Calculated properties

Calculations on CuMg2I2Br3 (space group P2_1/m, #11) with r2SCAN yield a total moment μ_tot of 0.00 μB per formula unit.
With r2SCAN, we obtain for WFeB3 (space group Cmcm, #63) a magnetic moment of 0.00 μB per formula unit.
Calculations on SiB3 (space group P2/m) with r2SCAN yield a magnetic moment per formula unit of 0.00 μB.
With LDA, we obtain for Ti2CoAl (space group R3m, #160) a magnetic moment of 0.00 μB per formula unit.
Calculations on Ba2FeTaO6 (barium iron tantalate) (space group P4/mmm, #123) with GAM (remark: not the ground state) yield a total magnetic moment per formula unit of 4.66 μB.
Calculations on half-Heusler MnNiAs with r2SCAN yield a total magnetic moment per formula unit of 4.02 μB.
Calculations on LiVO3 (lithium metavanadate) (space group P2_1, #4) with r2SCAN yield a total spin moment per formula unit of 0.00 μB.
Calculations on KCo2Se2 (space group I4/mmm, #139) with r2SCAN+rVV10 (remark: the magnetic order is undecided) yield a total spin moment of 0.00 μB/formula unit.
With r2SCAN+rVV10, we obtain for CsNpSn2Br8 (space group P-1, #2) a net moment of 4.00 μB/formula unit.
With PW91, we obtain for CsCrAs2Te7 (space group C2, #5) (remark: another spin order may be lower) a total magnetic moment of 3.00 μB/formula unit.
With N12, we obtain for Co2Ru4Ni6Cu3 (space group C2/m, #12) (remark: another spin order may be lower) a magnetic moment of 1.86 μB per formula unit.
With r2SCAN+rVV10, we obtain for IrCo5 (space group P-62m, #189) a total magnetic moment per formula unit of 9.66 μB.
With PBEsol, we obtain for Fe3Si4 (space group C2/m, #12) (remark: other calculations of this phase find no net moment) a net moment of 0.87 μB/formula unit.
With r2SCAN, we obtain for Y2InSbO7 (space group Imma) a total spin moment per formula unit of 0.00 μB.
With r2SCAN, we obtain for SrCr2S4 (space group Imma) a magnetic moment of 6.00 μB per formula unit.
With r2SCAN, we obtain for TaNbV25N27 (space group P-6m2) a total magnetic moment per formula unit of 0.00 μB.
With r2SCAN, we obtain for Tl2CrVCl6 (space group C2/m, #12) a total magnetic moment of 0.00 μB per formula unit.
Calculations on FePt2Mn6 (space group C2/m) with HSE06 (remark: not the ground state) yield a net moment per formula unit of 28.42 μB.
With r2SCAN, we obtain for Ni2CoGaO6 (space group R3, #146) (remark: another spin order may be lower) a net moment per formula unit of 2.0 μB.
Calculations on NpRh2Ge2 (space group I4/mmm) with LDA yield a total magnetic moment per formula unit of 4.10 μB.
Calculations on Nb2ZnN (space group Cmcm, #63) with r2SCAN yield a net magnetic moment of 0.00 μB per formula unit.
Calculations on VNiAs (space group Pnma, #62) with PBEsol yield a total magnetic moment per formula unit of 0.00 μB.
With r2SCAN, we obtain for LiB12C2 (space group Pm) a total spin moment of 0.00 μB per formula unit.
Calculations on UOS (uranium oxysulfide) (space group P4/nmm, #129) with TASK (remark: other calculations of this phase find no net moment) yield a magnetic moment of 2.00 μB per formula unit.
With r2SCAN+rVV10, we obtain for BeCdSi2P4 (space group I-4, #82) a magnetic moment per formula unit of 0.00 μB.
Calculations on galaxite (manganese aluminate) with PBEsol (remark: in its own antiferromagnetic order) yield a total magnetic moment per formula unit of 0.00 μB.
With r2SCAN, we obtain for SbCN3 (space group R-3c, #167) a total spin moment of 0.00 μB/formula unit.
With PBEsol, we obtain for CaLa2O2 (space group I4/mmm, #139) (remark: the magnetic order is undecided) a magnetic moment per formula unit of 0.00 μB.
With r2SCAN, we obtain for Li2AgSn (space group F-43m, #216) a magnetic moment of 0.00 μB per formula unit.
Calculations on Fe2Co3Pt (space group P4mm, #99) with GAM (remark: another spin order may be lower) yield a magnetic moment per formula unit of 11.94 μB.
With r2SCAN, we obtain for RaPdPtO4 (space group Pnma) a total moment μ_tot of 0.00 μB per formula unit.
With r2SCAN, we obtain for Ta2O3F3 (space group Pmmm, #47) (remark: the magnetic order is undecided) a net moment of 0.26 μB/formula unit.